Simulation summary

ZnIrF$_{6}$ [P$\bar{3}$1c]
functional: r2SCAN and HSE06
highest polar longitudinal optical phonon frequency: 650 cm-1

Y2C electride [R-3m], -1.6% biaxial strain in the (0001) plane
functional: DFT-LDA
lowest q = 0 optical phonon frequency ν$_{opt}$ (minus sign if imaginary): 141.4 cm-1

TiRhPtZn [I$\bar{4}$m2]
functional: r2SCAN meta-GGA
optical reflectivity R at 450 nm: 50 %
optical reflectivity R at 550 nm: 53 %
optical reflectivity R at 633 nm: 54 %
optical reflectivity R at 650 nm: 53 %

Ba2LaWO6 [C2/m]
functional: r2SCAN+U and HSE06
ε$_{∞}$: 4.56
lattice contribution to the permittivity ε$_{latt}$: 27.5
refractive index (RI): 2.13
refractive index anisotropy (Δn): 0.090
sub-bandgap reflectance: 0.131
optical polarizability: 20.8 Å³ per formula unit

BaAg2GeSeS3 [P1]
functional: r2SCAN+rVV10
band-gap shift per unit pressure: -29.6 meV/GPa
computed band gap volume deformation potential: 1.24 eV
computed a$_{V}$ (lowest direct gap): 1.66 eV
hydrostatic bulk modulus: 41.8 GPa

P4mm PbTiO3(100) on P-3m1 La2O3(0001)
functional: r2SCAN+rVV10 with HSE06 band edges
valence band step from La$_{2}$O$_{3}$ to PbTiO$_{3}$: 0.489 eV
conduction band step from La$_{2}$O$_{3}$ to PbTiO$_{3}$: -1.93 eV

YScZn$_{6}$ [P4/mmm]
functional: DFT (PBEsol)
K$_{0}$: 86 GPa

Nb4AsP3 [Cm], Ge substituting for As (site 2 of 2), 1 in 4
functional: r2SCAN meta-GGA
unit-cell parameter a: 15.31 Å
b lattice parameter: 3.384 Å
lattice constant c: 12.00 Å
⟨d$_{NN}$⟩ (dopant site, 6-fold coordination): 2.610 Å
relative change in mean atomic volume: 0.069 %

Ba$_{2}$LaTaO$_{6}$ [R$\bar{3}$]
functional: r2SCAN meta-GGA
distance to the convex hull: 0.0 meV per atom
atomization energy per atom: 6.68 eV per atom
ρ: 7.08 g/cm3
formation energy with SOC: -3.375 eV per atom

Np(PO$_{4}$)F [P2$_{1}$/c]
functional: HSE06 hybrid DFT
computed bandgap energy: 3.65 eV

CaMgRh$_{4}$ [F$\bar{4}$3m]
functional: r2SCAN meta-GGA
imaginary part of the interband dielectric function at 0.5 eV: 67
imaginary part of the interband dielectric function at 0.75 eV: 51
imaginary part of the interband dielectric function at 1 eV: 56
imaginary part of the interband dielectric function at 1.25 eV: 64
imaginary part of the interband dielectric function at 1.5 eV: 49
imaginary part of the interband dielectric function at 2 eV: 18

CuAu-ordered copper gallium diselenide
functional: HSE06 hybrid DFT
computed bandgap energy: 0.95 eV
observed: CuGaSe2 (chalcopyrite, I-42d): band gap = 1.63 eV (298 K)

SbS$_{2}$ [C2/m], (31$\bar{2}$) facet, S-terminated, with S, S and SbS beneath, from the bulk band edges
functional: r2SCAN+rVV10
surface electron affinity χ: 3.93 eV

TaIr$_{2}$Zn [I4/mmm], (114) facet
functional: r2SCAN meta-GGA
electron work function: 4.31 eV

YInOSe$_{2}$ [P4/nmm]
functional: r2SCAN meta-GGA
lowest q = 0 optical phonon frequency ν$_{opt}$ (minus sign if imaginary): 26.26 cm-1

Sr2Pd3Si [R-3m]
functional: r2SCAN meta-GGA
volume per atom: 19.9 Å^3/atom

SrSiN$_{2}$ [P2$_{1}$/c], (100) facet
functional: r2SCAN meta-GGA
valence band maximum below the vacuum level: 2.34 eV

1L WS$_{2}$ supported on Ti$_{3}$C$_{2}$Cl$_{2}$
functional: r2SCAN+rVV10 with HSE06 band edges
remark: this method failed a lab check: a barrier's change between two contacts, against spectra
E$_{c}$ − E$_{F}$ at the interface: 0.835 eV
E$_{F}$ − E$_{v}$ at the interface: 1.231 eV

Zr$_{6}$NiIr$_{5}$ [Immm]
functional: r2SCAN meta-GGA
Drude plasma energy ħΩ_p: 4.49 eV
Fermi velocity v$_{F}$ (rms): 4.77 ×10⁵ m/s
interconnect figure of merit ρλ: 12.3 ×10⁻¹⁶ Ω m²
minimum unscreened plasma frequency: 3.56 eV
maximum plasma frequency: 5.70 eV
ρλ along the most favorable axis: 7.60 ×10⁻¹⁶ Ω m²

SrNiBi2 [C2/m]
functional: r2SCAN+rVV10
real part of the dielectric constant at a wavelength of 633 nm: -7.4
absorptive part ε$_{2}$ of the complex permittivity for 633 nm light: 7.6

Ni$_{2}$Si(001) (Pnma)/HfZrO$_{4}$(001) (P2$_{1}$) [ferroelectric hafnia (100)] stack, fit 4
functional: r2SCAN+rVV10 with HSE06 band edges
remark: this method failed a lab check: a barrier's change between two metals on one substrate
E$_{c}$ − E$_{F}$ at the interface: 1.12 eV
E$_{F}$ − E$_{v}$ at the interface: 4.60 eV

Al$_{2}$Se$_{2}$S [Imm2]
functional: r2SCAN+rVV10
rms atomic displacement of aluminum per Cartesian direction at 0 K: 0.053 Å
rms atomic displacement of selenium per Cartesian direction at 0 K: 0.043 Å
rms atomic displacement of sulfur per Cartesian direction at 0 K: 0.057 Å

Sc$_{5}$Zr$_{2}$B$_{13}$ [Pm]
functional: r2SCAN meta-GGA
computed bandgap energy: 0.00 eV

NiAu$_{2}$ [I4/mmm]
functional: r2SCAN meta-GGA
real part of the dielectric constant at a wavelength of 633 nm: -11
absorptive part ε$_{2}$ of the complex permittivity for 633 nm light: 19